First-principles data

CaAl2Si2-type BaCd2As2 (P-3m1) by PET-OMAD-S (machine-learned potential) → S_298.15 218.70 J/(mol K)
2H-AgAlO2 by PBEsol → S_298.15 71.92 J/(mol K)
hcp Re (P63/mmc), at 2 GPa by PBEsol → min. optical phonon freq. at Γ (imag. as negative) 86.73 cm-1, average linear CTE at 300 K 5.360 ppm/K, in-plane (⊥ c) coefficient of linear thermal expansion at 300 K 5.792 ppm/K, αc at 300 K 4.498 ppm/K, Grüneisen parameter at 300 K 2.348, Cp at 300 K 24.79 J/(mol K) [measured: Re (P63/mmc) at ambient pressure: linear thermal expansion coefficient = 6.25 10⁻⁶/K (along c, 293 to 1200 K), Grüneisen parameter = 2.44; Re (hcp (A3), P63/mmc) at ambient pressure: linear thermal expansion coefficient = 6.8 10⁻⁶/K (in the basal plane, 293 to 1273 K); Re (hcp, P63/mmc) at ambient pressure: linear thermal expansion coefficient = 6.7 10⁻⁶/K (293 K), heat capacity = 25.5 J/(mol K) (298 K)]
ThTc2Si2 (I4/mmm), element: Tc by PBEsol, harmonic, at constant volume → harmonic lattice specific heat at 298 K computed with the PBEsol functional 111.5 J/(mol K)
NiAs-type TiS by PET-OMAD-S (machine-learned potential) → min. optical phonon freq. at Γ (imag. as negative) 238.3 cm-1, average linear CTE at 300 K 11.54 ppm/K, in-plane (⊥ c) coefficient of linear thermal expansion at 300 K 17.27 ppm/K, αc at 300 K 0.082 ppm/K, Grüneisen parameter at 300 K 1.859, Cp at 300 K 44.04 J/(mol K) [measured: heat capacity = 48.1 J/(mol K) (298.15 K)]
GeSb2O5 (P2_1/c) by a learned potential, harmonic, at constant volume, on a structure that the potential relaxed and DFT didn't → MLIP harmonic CV(298 K) 149.6 J/(mol K)
KScO2 (R-3m) by PET-OMAD-S (machine-learned potential) → min. optical phonon freq. at Γ (imag. as negative) 122.7 cm-1, average linear CTE at 300 K 13.09 ppm/K, in-plane (⊥ c) coefficient of linear thermal expansion at 300 K 12.32 ppm/K, αc at 300 K 14.62 ppm/K, Grüneisen parameter at 300 K 1.552, Cp at 300 K 84.52 J/(mol K)
fergusonite YNbO4 by PBEsol, harmonic, at constant volume → harmonic lattice specific heat at 298 K computed with the PBEsol functional 114.0 J/(mol K)
hexagonal La2O2S (P-3m1) by PBEsol → average linear CTE at 300 K 9.105 ppm/K, Grüneisen parameter at 300 K 1.547, Cp at 300 K 111.55 J/(mol K), S_298.15 132.05 J/(mol K) [measured: linear thermal expansion coefficient = 3 10⁻⁶/K (hexagonal, single crystal, in the basal plane)]
CdTe by PBEsol → average linear CTE at 300 K 5.368 ppm/K, Grüneisen parameter at 300 K 0.568, Cp at 300 K 48.82 J/(mol K), S_298.15 94.86 J/(mol K) [measured: linear thermal expansion coefficient = 4.9 10⁻⁶/K (zincblende, average), Grüneisen parameter = 0.52 (high-temperature value, thermal expansion), heat capacity = 50.2 J/(mol K) (zincblende, 298.15 K), standard entropy = 100 J/(mol K) (single crystal, 298 K)]
NaYS2 (R-3m), under 2 GPa by PBEsol → min. optical phonon freq. at Γ (imag. as negative) 142.9 cm-1, average linear CTE at 300 K 13.97 ppm/K, Grüneisen parameter at 300 K 1.318, Cp at 300 K 93.60 J/(mol K), S_298.15 116.20 J/(mol K)
SrCaNi2P2 (P63/mmc) by a learned potential, harmonic, at constant volume, on a structure that the potential relaxed and DFT didn't → MLIP harmonic CV(298 K) 138.0 J/(mol K)
wurtzite InSb (P63mc), started as wurtzite by PBEsol → S_298.15 89.38 J/(mol K) [measured: InSb (zincblende, F-43m): standard entropy = 86.2 J/(mol K) (298 K)]
hexagonal HfB2 by LDA → S_298.15 41.04 J/(mol K) [measured: standard entropy = 10.2 cal/(mol K) (298 K)]
CrReO4F2 (P1) by PET-OMat, quasi-harmonic to first order, at constant pressure (on a structure that the potential relaxed and DFT didn't) → Cp at 300 K (MLIP) 152.0 J/(mol K)
Ni3MnO4 (R-3m) by harmonic phonons (r2SCAN+U, with PBEsol+U's Born charges) → r2SCAN+U vibrational entropy S_vib at 298 K 156.0 J/(mol K), wavenumber of the softest cell-doubling mode from r²SCAN+U (negative when imaginary) 63 cm-1, r2SCAN+U top-to-bottom frequency ratio of the first phonon gap (1 if gapless) 1, highest Γ-point phonon frequency without LO-TO splitting (r2SCAN+U) 553 cm-1, wavenumber of the largest imaginary mode at the r²SCAN+U level (written as negative, 0 if absent) 0 cm-1, r2SCAN+U frequency of the lowest zone-center optical mode (imaginary reported as negative) 125 cm-1
K4Au2O (I4/mmm) by r2SCAN, quasi-harmonic to first order, at constant pressure, with the electrons' part, if any → heat capacity at constant pressure at 300 K (r2SCAN) 174.3 J/(mol K)
CsNb2HO5 (Pna2_1) by a learned potential, harmonic, at constant volume, on a structure that the potential relaxed and DFT didn't → MLIP harmonic CV(298 K) 162.0 J/(mol K)
PdBi (P6_3/mmc) by r2SCAN, harmonic, at constant volume → harmonic heat capacity CV at 298 K (r2SCAN) 49.0 J/(mol K)
HfTiC2 (P4/mmm) by PET-OMAD-S (machine-learned potential) → average linear CTE at 300 K 6.785 ppm/K, Grüneisen parameter at 300 K 1.829, Cp at 300 K 75.24 J/(mol K), S_298.15 69.56 J/(mol K)
Al4Sb3As (P-43m) by PBEsol → average linear CTE at 300 K 3.950 ppm/K, Grüneisen parameter at 300 K 0.501, Cp at 300 K 181.52 J/(mol K), S_298.15 256.00 J/(mol K), birefringence (ne − no) 0.000
Li3Co5O8 (R-3m) by a learned potential, harmonic, at constant volume, on a structure that the potential relaxed and DFT didn't → MLIP harmonic CV(298 K) 296 J/(mol K)
Tc (Fm-3m) by PBEsol → average linear CTE at 300 K 7.871 ppm/K, Grüneisen parameter at 300 K 2.678, Cp at 300 K 25.06 J/(mol K), S_298.15 34.89 J/(mol K) [measured: Tc (hcp, P63/mmc): linear thermal expansion coefficient = 7 10⁻⁶/K (293 K), heat capacity = 23.8 J/(mol K)]
Al4AsP3 (P-43m) by PBEsol → average linear CTE at 300 K 3.141 ppm/K, Grüneisen parameter at 300 K 0.473, Cp at 300 K 168.40 J/(mol K), S_298.15 182.56 J/(mol K), birefringence (ne − no) 0.000
2H-CuScO2 (P6_3/mmc) by PBEsol → S_298.15 90.48 J/(mol K)
3C-GeC by PET-OMAD-S (machine-learned potential) → average linear CTE at 300 K 3.659 ppm/K, Grüneisen parameter at 300 K 0.842, Cp at 300 K 33.28 J/(mol K), S_298.15 29.26 J/(mol K)
NbVIr6 (Fm-3m) by PET-OMAD-S (machine-learned potential) → average linear CTE at 300 K 7.836 ppm/K, Grüneisen parameter at 300 K 2.681, Cp at 300 K 193.36 J/(mol K), S_298.15 267.44 J/(mol K)
BaPd2P2 (I4/mmm) by PET-OMAD-S (machine-learned potential) → min. optical phonon freq. at Γ (imag. as negative) 61.58 cm-1, average linear CTE at 300 K 17.11 ppm/K, Grüneisen parameter at 300 K 2.519, Cp at 300 K 122.75 J/(mol K), S_298.15 185.40 J/(mol K)
TiAgIrAl (F-43m) by PET-OMAD-S (machine-learned potential) → min. optical phonon freq. at Γ (imag. as negative) 95.75 cm-1, average linear CTE at 300 K 11.26 ppm/K, Grüneisen parameter at 300 K 2.302, Cp at 300 K 94.96 J/(mol K), S_298.15 137.32 J/(mol K)
h-ScN by PET-OMAD-S (machine-learned potential) → average linear CTE at 300 K 6.126 ppm/K, Grüneisen parameter at 300 K 1.272, Cp at 300 K 37.42 J/(mol K), S_298.15 30.44 J/(mol K) [measured: ScN (Fm-3m): heat capacity = 37 J/(mol K), standard entropy = 29.7 J/(mol K) (298.15 K); ScN (face-centred cubic, Fm-3m): linear thermal expansion coefficient = 8.4 10⁻⁶/K (293 to 1343 K)]
ScBSe3 (C2/m), element: B by a learned potential, harmonic, at constant volume, on a structure that the potential relaxed and DFT didn't → MLIP harmonic CV(298 K) 107.0 J/(mol K)
TaRhGe (Pnma), element: Ge by PBEsol, harmonic → ω_upper/ω_lower for the first phonon band gap (PBEsol, 1 if none) 1.08, zero-point vibrational energy calculated with PBEsol 32.7 meV/atom, vibrational entropy at 298 K (PBEsol) 97.2 J/(mol K), normalized first moment of the Ge partial phonon DOS (PBEsol) 228 cm-1, mean force constant of Ge (PBEsol) 245 N/m, 1D u_rms (Ge, 0 K, PBEsol) 0.035 angstrom